First-principles data

Crystal  Symmetry  Method  Density of states at the Fermi level [per eV per atom]
Sr3PtAu3  C2/m  r²SCAN  0.37
Al₄Zn₉Ba  I4/mcm, no. 140  r²SCAN  0.26
ordered Hf₀.₅Zr₀.₅Si  Pmn2₁, no. 31  r²SCAN  0.21
AgCuSe2  C2/m  r²SCAN  0.24
Sn₄Al₂Ba₃  C2/m, no. 12  r²SCAN  0.062
PrCr4Al8  I4/mmm  r²SCAN  0.27
L10 NiCo  P4/mmm, no. 123  r²SCAN  0.62
ZnV₄  I4/mmm, no. 139  r²SCAN  1.00
Ni₂Sc₃  R3̄, no. 148  r²SCAN  1.22
ReAm₆O₁₂  R3̄, no. 148  r²SCAN  0.42
NiTiC  P6̄2m, no. 189  r²SCAN  0.23
Ni₅B₂P  I4/mcm, no. 140  r²SCAN  0.44
Y2Rh  C2/m  r²SCAN  0.86
In₇Ir₂La  I4/mmm, no. 139  r²SCAN  0.52
Zn₄Pt₂LaCa  Amm2, no. 38  r²SCAN  0.48
CrCu₄Te₄  I4̄2m, no. 121  r²SCAN  0.42
GaHf₄MgC₂  P6̄m2, no. 187  r²SCAN  0.39
Sc2Zr2CBi2  I4/mmm  r²SCAN  0.73
Pb8Te  I4/mmm  r²SCAN  0.53
CoNi4Ga5  P4/mmm  r²SCAN  0.39
Cu15ZnAl4  P4/mmm  r²SCAN  0.28
ScMoC2  P63/mmc  r²SCAN  0.69
FeHfC  P6̄2m, no. 189  r²SCAN  0.30
InNi₂La₄Ge₄  C2/m, no. 12  r²SCAN  0.42
PdPt4Au4  I4/mmm  r²SCAN  0.81
AuCu₅Pd₄  P4/mmm, no. 123  r²SCAN  0.28
Al₃Au₂Ba₃  Cmcm, no. 63  r²SCAN  0.61
Ti3C2 MXene  P63/mmc  r²SCAN  0.27
SnIn₃Au₄Sr₂  P4̄m2, no. 115  r²SCAN  0.39
Ir₃TaTi₂  Pmma, no. 51  r²SCAN  0.84
Co6NiAs4  P-6m2  r²SCAN  0.44
Ga₃Pt₄Ca₂As  P4̄m2, no. 115  r²SCAN  0.29